Simulation summary

[r²SCAN] Cr3Si on CdSe(000-1): interface energy = 1.67 J/m²
[r2SCAN+rVV10] BaZnBi₃ in Pmn2₁: permittivity at 633 nm (ε1) = -2.8, permittivity at 633 nm (ε2) = 17
[r²SCAN] olivine-type Mn₂SiS₄ in Pnma: elastic constant (C44) = 29.7 GPa, elastic constant (C55) = 27.7 GPa, elastic constant (C66) = 29.4 GPa
[r²SCAN] La₄PtSeS₂ in Cmmm: calculated band gap = 0.00 eV
[DD-r2SCANH with spin-orbit coupling] Al2SiTe in I-42d: calculated band gap = 1.58 eV
[r2SCAN+rVV10] tetragonal Ti₅Se₄ (100)/cubic GaAs (110) (remark: this method failed a lab check: work of separation): work of separation = 0.454 J/m²
[PBEsol+DMFT] MnFe₇ in Fm3̄m: largest lasting moment of a d shell in the paramagnet = 2.910 μB, largest instantaneous moment of a d shell = 3.300 μB
[r²SCAN] Mg5Pd4Zn in P4/mmm: shear modulus = 32.1 GPa, Young's modulus = 86.2 GPa, Poisson ratio = 0.34, density = 6.36 g/cm³, hydrostatic bulk modulus = 90.6 GPa, universal anisotropy index = 5.9